Calculated properties

CaMn<sub>2</sub>Bi<sub>2</sub> (#164) was studied in r²SCAN+rVV10, where its rms displacement along one axis at 0 K (Ca) equals 0.057 Å, its rms displacement along one axis at 0 K (Mn) equals 0.051 Å and its rms displacement along one axis at 0 K (Bi) equals 0.037 Å. RbZn(HSeO<sub>3</sub>)<sub>2</sub>Br (#13) was studied in r²SCAN, where its rms displacement along one axis at 0 K (Rb) equals 0.054 Å, its rms displacement along one axis at 0 K (Zn) equals 0.048 Å, its rms displacement along one axis at 0 K (H) equals 0.133 Å, its rms displacement along one axis at 0 K (Se) equals 0.045 Å, its rms displacement along one axis at 0 K (Br) equals 0.055 Å and its rms displacement along one axis at 0 K (O) equals 0.068 Å. Ba<sub>3</sub>Si<sub>6</sub>O<sub>12</sub>N<sub>2</sub> (#147) was studied in r²SCAN, where its rms displacement along one axis at 0 K (Ba) equals 0.039 Å, its rms displacement along one axis at 0 K (Si) equals 0.041 Å, its rms displacement along one axis at 0 K (O) equals 0.058 Å and its rms displacement along one axis at 0 K (N) equals 0.051 Å. Within r²SCAN+U, FeScF<sub>6</sub> (#148) is found to have a rms displacement along one axis at 0 K (Fe) of 0.040 Å, a rms displacement along one axis at 0 K (Sc) of 0.042 Å and a rms displacement along one axis at 0 K (F) of 0.067 Å. beta-Mn<sub>3</sub>Al<sub>9</sub>Si was studied in r²SCAN, where its rms displacement along one axis at 0 K (Mn) equals 0.038 Å, its rms displacement along one axis at 0 K (Al) equals 0.052 Å and its rms displacement along one axis at 0 K (Si) equals 0.047 Å. Within r²SCAN+rVV10, MgZnTe2 (R3m) is found to have a rms displacement along one axis at 0 K (Mg) of 0.062 Å, a rms displacement along one axis at 0 K (Zn) of 0.052 Å and a rms displacement along one axis at 0 K (Te) of 0.042 Å. Within r²SCAN+U, La<sub>2</sub>MnO<sub>6</sub> (#15) is found to have a rms displacement along one axis at 0 K (La) of 0.033 Å, a rms displacement along one axis at 0 K (Mn) of 0.039 Å and a rms displacement along one axis at 0 K (O) of 0.063 Å. Within r²SCAN, ZnCrTiS<sub>4</sub> (#74) is found to have a rms displacement along one axis at 0 K (Zn) of 0.046 Å, a rms displacement along one axis at 0 K (Cr) of 0.043 Å, a rms displacement along one axis at 0 K (Ti) of 0.046 Å and a rms displacement along one axis at 0 K (S) of 0.049 Å. Ba<sub>3</sub>Ho<sub>2</sub>Cu<sub>2</sub>PtO<sub>10</sub> (#12) was studied in r²SCAN, where its rms displacement along one axis at 0 K (Ba) equals 0.037 Å, its rms displacement along one axis at 0 K (Ho) equals 0.030 Å, its rms displacement along one axis at 0 K (Cu) equals 0.039 Å, its rms displacement along one axis at 0 K (Pt) equals 0.026 Å and its rms displacement along one axis at 0 K (O) equals 0.058 Å. Within r²SCAN, Na<sub>2</sub>Ba<sub>2</sub>UO<sub>2</sub>S<sub>4</sub> (#2) is found to have a rms displacement along one axis at 0 K (Na) of 0.077 Å, a rms displacement along one axis at 0 K (Ba) of 0.040 Å, a rms displacement along one axis at 0 K (U) of 0.029 Å, a rms displacement along one axis at 0 K (O) of 0.062 Å and a rms displacement along one axis at 0 K (S) of 0.058 Å. Within r²SCAN+rVV10, NaGaTe2 (I4/mcm, No. 140) is found to have a rms displacement along one axis at 0 K (Na) of 0.091 Å, a rms displacement along one axis at 0 K (Ga) of 0.047 Å and a rms displacement along one axis at 0 K (Te) of 0.043 Å. Within r²SCAN, Ba<sub>3</sub>Al<sub>2</sub>N<sub>4</sub> (#52) is found to have a rms displacement along one axis at 0 K (Ba) of 0.039 Å, a rms displacement along one axis at 0 K (Al) of 0.045 Å and a rms displacement along one axis at 0 K (N) of 0.061 Å. Within r²SCAN+rVV10, 6R-TaSe<sub>2</sub> is found to have a rms displacement along one axis at 0 K (Ta) of 0.032 Å and a rms displacement along one axis at 0 K (Se) of 0.038 Å. Within r²SCAN+rVV10, CuP<sub>4</sub>Se<sub>4</sub>I (#64) is found to have a rms displacement along one axis at 0 K (Cu) of 0.051 Å, a rms displacement along one axis at 0 K (P) of 0.053 Å, a rms displacement along one axis at 0 K (Se) of 0.051 Å and a rms displacement along one axis at 0 K (I) of 0.048 Å. BaNi2Ge (Pmmn) was studied in r²SCAN, where its rms displacement along one axis at 0 K (Ba) equals 0.043 Å, its rms displacement along one axis at 0 K (Ni) equals 0.045 Å and its rms displacement along one axis at 0 K (Ge) equals 0.042 Å. Within r²SCAN, Ba2AuN2 (C2/c, No. 15) is found to have a rms displacement along one axis at 0 K (Ba) of 0.041 Å, a rms displacement along one axis at 0 K (Au) of 0.047 Å and a rms displacement along one axis at 0 K (N) of 0.065 Å. SrCaCr<sub>2</sub>O<sub>8</sub> (#119) was studied in r²SCAN, where its rms displacement along one axis at 0 K (Sr) equals 0.040 Å, its rms displacement along one axis at 0 K (Ca) equals 0.052 Å, its rms displacement along one axis at 0 K (Cr) equals 0.041 Å and its rms displacement along one axis at 0 K (O) equals 0.067 Å. triclinic Mg<sub>2</sub>B<sub>2</sub>O<sub>5</sub> was studied in r²SCAN, where its rms displacement along one axis at 0 K (Mg) equals 0.050 Å, its rms displacement along one axis at 0 K (B) equals 0.051 Å and its rms displacement along one axis at 0 K (O) equals 0.055 Å. TiSnO<sub>4</sub> (#109) was studied in r²SCAN, where its rms displacement along one axis at 0 K (Ti) equals 0.044 Å, its rms displacement along one axis at 0 K (Sn) equals 0.030 Å and its rms displacement along one axis at 0 K (O) equals 0.054 Å. Within r²SCAN+rVV10, CsSmZnTe3 (Cmcm) is found to have a rms displacement along one axis at 0 K (Cs) of 0.051 Å, a rms displacement along one axis at 0 K (Sm) of 0.040 Å, a rms displacement along one axis at 0 K (Zn) of 0.052 Å and a rms displacement along one axis at 0 K (Te) of 0.041 Å. Within r²SCAN+rVV10, Tl2SbF5 (Cmcm) is found to have a rms displacement along one axis at 0 K (Tl) of 0.045 Å, a rms displacement along one axis at 0 K (Sb) of 0.041 Å and a rms displacement along one axis at 0 K (F) of 0.079 Å. (NH<sub>4</sub>)<sub>2</sub>S<sub>2</sub>O<sub>8</sub> (#14) was studied in r²SCAN+rVV10, where its rms displacement along one axis at 0 K (N) equals 0.076 Å, its rms displacement along one axis at 0 K (H) equals 0.163 Å, its rms displacement along one axis at 0 K (S) equals 0.050 Å and its rms displacement along one axis at 0 K (O) equals 0.072 Å. Within r²SCAN, MgBeS<sub>2</sub> (#122) is found to have a rms displacement along one axis at 0 K (Mg) of 0.058 Å, a rms displacement along one axis at 0 K (Be) of 0.069 Å and a rms displacement along one axis at 0 K (S) of 0.050 Å. KLiTiSe3 (C2/c) was studied in r²SCAN+rVV10, where its rms displacement along one axis at 0 K (K) equals 0.069 Å, its rms displacement along one axis at 0 K (Li) equals 0.106 Å, its rms displacement along one axis at 0 K (Ti) equals 0.048 Å and its rms displacement along one axis at 0 K (Se) equals 0.049 Å.